{"compound": "C4N4Te", "space_group": "P212121", "method": "r²SCAN+rVV10 shifted to the HSE06 gap", "long-wavelength limit of the optical refractive index n_∞": 2.15, "ε_inf": 4.64, "real part of the complex refractive index at 589 nm": 2.42, "Δn(λ → ∞)": 0.354, "birefringence at a wavelength of 589 nm": 0.450, "energy at which direct absorption first reaches 1 per micrometre [eV]": 2.27}
{"compound": "KLi6WO6", "space_group": "R-3m", "method": "r²SCAN+U shifted to the HSE06 gap", "long-wavelength limit of the optical refractive index n_∞": 1.89, "ε_inf": 3.57, "real part of the complex refractive index at 589 nm": 1.92, "Δn(λ → ∞)": 0.027, "birefringence at a wavelength of 589 nm": 0.029, "energy at which direct absorption first reaches 1 per micrometre [eV]": 4.32}
{"compound": "KEu(SO4)2·H2O", "space_group": "No. 14", "method": "r²SCAN shifted to the HSE06 gap", "long-wavelength limit of the optical refractive index n_∞": 1.64, "ε_inf": 2.68, "real part of the complex refractive index at 589 nm": 1.69, "Δn(λ → ∞)": 0.055, "birefringence at a wavelength of 589 nm": 0.074, "V_d": 9.6}
{"compound": "Na3ErY2S6", "space_group": "C2/m", "method": "r²SCAN shifted to the HSE06 gap", "long-wavelength limit of the optical refractive index n_∞": 2.20, "ε_inf": 4.84, "real part of the complex refractive index at 589 nm": 2.30, "Δn(λ → ∞)": 0.106, "birefringence at a wavelength of 589 nm": 0.131, "V_d": 16}
{"compound": "NaAgPb2Br6", "space_group": "R3", "method": "r²SCAN shifted to the HSE06 gap+SOC", "long-wavelength limit of the optical refractive index n_∞": 2.13, "ε_inf": 4.56, "real part of the complex refractive index at 589 nm": 2.27, "Δn(λ → ∞)": 0.033, "birefringence at a wavelength of 589 nm": 0.043, "V_d": 9.8}
{"compound": "K2CuCdF6", "space_group": "No. 123", "method": "r²SCAN shifted to the HSE06 gap", "long-wavelength limit of the optical refractive index n_∞": 1.47, "ε_inf": 2.15, "real part of the complex refractive index at 589 nm": 1.48, "Δn(λ → ∞)": 0.039, "birefringence at a wavelength of 589 nm": 0.044, "V_d": 70}
{"compound": "Mg3Ti9O20", "space_group": "No. 1", "method": "r²SCAN+U shifted to the HSE06 gap", "long-wavelength limit of the optical refractive index n_∞": 2.39, "ε_inf": 5.73, "real part of the complex refractive index at 589 nm": 1.98, "Δn(λ → ∞)": 0.317, "birefringence at a wavelength of 589 nm": 0.299, "energy at which direct absorption first reaches 1 per micrometre [eV]": 0.94}
{"compound": "NaBaBiZrO6", "space_group": "No. 216", "method": "r²SCAN shifted to the HSE06 gap", "long-wavelength limit of the optical refractive index n_∞": 2.03, "ε_inf": 4.14, "real part of the complex refractive index at 589 nm": 2.10, "V_d": 23, "energy at which direct absorption first reaches 1 per micrometre [eV]": 3.97, "calculated absorption onset energy minus bandgap [eV]": 0.95}